{"formula": "Ca5TiN4F2", "sg": "Amm2", "xc": "r²SCAN", "n (E ∥ a)": 2.086, "refractive index n_b (E ∥ b)": 2.168, "refractive index for light polarized along the c axis": 2.147}
{"formula": "WMo2Se2Te4", "sg": "P-6m2", "case": "Bi substituting for Te (site 2 of 2), 1 in 16", "xc": "rVV10", "remark": "doubtful: the moment doesn't fit the electron count, so bands are partly filled on this k-mesh", "total magnetic moment per cell [μ_B]": 0.747, "maximum local spin moment [μ_B]": 0.116}
{"formula": "PtSi3As2", "sg": "P1", "case": "Si-site vacancy, site 1a at 0.19 0.75 0.84", "xc": "r²SCAN with HSE06 band edges", "remark": "further charges may be stable", "transition level ε(1−/2−) measured from the VBM [eV]": 0.62, "transition level ε(1−/2−) measured down from the CBM [eV]": 0.15}
{"formula": "V2S3Se", "sg": "Pm", "xc": "r²SCAN+D3(BJ)", "volume per atom [Å3/atom]": 18.1}
{"formula": "geigerite Mn5(HAsO4)2(AsO4)2·10H2O", "xc": "r²SCAN+U", "formation enthalpy [eV per atom]": -1.40}
{"formula": "Zn4Si10O23F2", "sg": "C2", "xc": "HSEsol", "theoretical E_g^dir [eV]": 5.84, "mass density [g/cm³]": 2.88, "energy above the convex hull of competing phases [meV per atom]": 23}
{"formula": "LiAsF6·3H2O", "sg": "P63mc", "xc": "r²SCAN+rVV10", "Δa/a_0 in percent at a ΔV/V_0 of 1%": 0.21, "percentage change in lattice constant c for a volume change of 1%": 0.57}
{"formula": "WNi2Pt6", "sg": "C2/m", "xc": "r²SCAN", "L* value": 86, "CIE a*": 0.00, "b*": 2, "colour coordinate C* (CIELAB)": 2}
{"formula": "HfTiMoPd", "sg": "P4mm", "xc": "r²SCAN", "formation enthalpy [eV per atom]": -0.43}
{"formula": "Pb3SSe2", "sg": "P21/m", "case": "(010)-oriented surface, 4.3 Å film", "xc": "WC", "surface EA [eV]": 3.17}
{"formula": "rutile-type CoF2", "xc": "PBEsol+DMFT", "largest paramagnetic-state d-shell local moment at long times [μ_B]": 2.931, "largest equal-time local magnetic moment of any d shell [μ_B]": 2.943}
{"formula": "GaP/AlxGa1−xP (x = 0.875) grown on AlP(001)", "xc": "HSE06+SOC", "CBO (second layer relative to the first layer) [eV]": -0.463, "VBO (first layer relative to the second layer) [eV]": 0.553, "theoretical E_g(first layer) [eV]": 2.149, "theoretical E_g(second layer) [eV]": 2.240}